{"compound": "AlCuMn", "space_group": "P4/nmm", "method": "MACE-MPA-0 (machine-learned potential)", "lowest optical phonon at the zone centre (negative if imaginary) [cm⁻¹]": 122.3}
{"compound": "hexagonal zirconium monoxide", "system": "+5.4% shear, axes [0001] and [1-100]", "method": "r²SCAN", "lowest optical phonon at the zone centre (negative if imaginary) [cm⁻¹]": 186.6}
{"compound": "BaCuGaSr", "space_group": "R3m", "method": "PET-MAD-S 1.6 (machine-learned potential)", "lowest optical phonon at the zone centre (negative if imaginary) [cm⁻¹]": 60.01}
{"compound": "S6SnTaZr", "space_group": "P3m1", "method": "rVV10", "lowest optical phonon at the zone centre (negative if imaginary) [cm⁻¹]": 23.37}
{"compound": "zincblende indium(III) phosphide", "system": "+2.4% shear, axes [110] and [001]", "method": "GGA-PBEsol", "lowest optical phonon at the zone centre (negative if imaginary) [cm⁻¹]": 294.1}
{"compound": "GeSi5Ta2Ti", "space_group": "C2", "method": "GGA-PBEsol", "lowest optical phonon at the zone centre (negative if imaginary) [cm⁻¹]": 98.90, "electron-phonon coupling constant λ": 0.226, "electrons' mean free path at 300 K [nm]": 18.61}
{"compound": "C2ClNO", "space_group": "P-1", "system": "under an applied pressure of 3 GPa", "method": "PET-OMAD-S+D3(BJ) (machine-learned potential)", "lowest optical phonon at the zone centre (negative if imaginary) [cm⁻¹]": 92.83}
{"compound": "Al4NP2Sb", "space_group": "P-4m2", "system": "-0.8% isotropic strain within the (110) plane", "method": "HSE", "lowest optical phonon at the zone centre (negative if imaginary) [cm⁻¹]": 67.62}